First-principles data

We ran LAK on BaSi2 [P42/nmc] and found that its net moment per formula unit is 0.00 μB.
When rhombohedral AgYS2 [#166] is calculated with r²SCAN, the net magnetic moment is 0.00 μB per formula unit.
When orthorhombic VWO5 [#25] is calculated with GGA-PBE (remark: another spin order may be lower), the total moment μ_tot is 0.62 μB per formula unit.
We ran optB88-vdW on PtCo2Rh3Al6 [Cmmm] (remark: another spin order may be lower) and found that its magnetic moment is 0.71 μB per formula unit.
We ran r2SCAN+rVV10 on monoclinic Al5Sb4P [#9] and found that its magnetic moment is 0.00 μB per formula unit.
We ran r²SCAN on KFeTi2Se4 [R-3m] and found that its net moment is 1.00 μB/formula unit.
We ran r²SCAN on rhombohedral Rh3Se8 [#148] and found that its magnetic moment is 0.00 μB/formula unit.
We ran r2SCAN+rVV10 on monoclinic Cu2Ga2TeS3 [#5] and found that its magnetic moment is 0.00 μB/formula unit.
When α-BeSO4 is calculated with r²SCAN, the net magnetic moment is 0.00 μB/formula unit.
When monoclinic Pd3Pt3CoAl2 [#8] is calculated with r²SCAN (remark: another spin order may be lower), the magnetic moment is 2.45 μB/formula unit.
We ran r²SCAN on orthorhombic Mg2PtIrO8 [#65] and found that its magnetic moment is 0.00 μB/formula unit.
When orthorhombic SrNb2O6 [#62] is calculated with HSE, the net magnetic moment per f.u. is 0.00 μB.
When tetragonal MgCo2O4 [#91] is calculated with r2SCAN+U, the total spin moment is 0.00 μB per formula unit.
We ran r²SCAN on AgInTeSe [I212121] and found that its magnetic moment is 0.00 μB/formula unit.
We ran r²SCAN on SrMn2PtTe6 [P-3m1] (remark: the magnetic order is undecided) and found that its magnetic moment is 8.30 μB per formula unit.
When orthorhombic FeCuPdNi [#25] is calculated with GGA-PBE (remark: another spin order may be lower), the total magnetic moment per formula unit is 4.18 μB.
When rhombohedral CaOs3PdSb12 [#148] is calculated with r²SCAN, the total spin moment is 0.00 μB/formula unit.
We ran r2SCAN+U on triclinic Mn2FeSiO5 [#2] and found that its net moment per formula unit is 0.00 μB.
When orthorhombic CdNi7O8 [#38] is calculated with PBE+U (remark: another spin order may be lower), the total moment μ_tot is 2.00 μB per formula unit.
We ran r2SCAN+rVV10 on enargite-type Cu3PS4 and found that its total magnetic moment per formula unit is 0.00 μB.
When Hg2SiO4 [Pnma] is calculated with r²SCAN, the net moment is 0.00 μB/formula unit.
We ran r2SCAN+D4 on monoclinic SbAsSeS2 [#4] and found that its total magnetic moment is 0.00 μB/formula unit.
When monoclinic CuCr2(P2O7)2 [#14] is calculated with r2SCAN+U, the total spin moment is 0.00 μB per formula unit.
When trigonal ThTe2 [#164] is calculated with r2SCAN+rVV10, the magnetic moment is 0.00 μB per formula unit.
We ran r²SCAN on non-modulated tetragonal Ni2FeGa and found that its magnetic moment is 4.2 μB/formula unit.
When orthorhombic MgMnSn [#62] is calculated with r²SCAN, the magnetic moment is 0.00 μB per formula unit.
When monoclinic NiPtS2 [#12] is calculated with r2SCAN+rVV10, the total magnetic moment is 0.00 μB/formula unit.
We ran r2SCANh on triclinic Pb15Tm8GeSb8O48 [#1] (remark: 4f moments left out) and found that its magnetic moment is 0.00 μB per formula unit.
When monoclinic Mn2SnS6 [#12] is calculated with v2-sregTM (remark: other calculations of this phase find no net moment), the net moment is 6.00 μB/formula unit.
We ran r²SCAN on monoclinic Y2ZnRuO6 [#11] (remark: the magnetic order is undecided) and found that its magnetic moment is 0.00 μB per formula unit.
We ran r²SCAN on monoclinic SrEuPI [#12] and found that its total magnetic moment is 7.0 μB/formula unit.
When cubic LiReO4 [#216] is calculated with r²SCAN, the total spin moment per formula unit is 0.00 μB.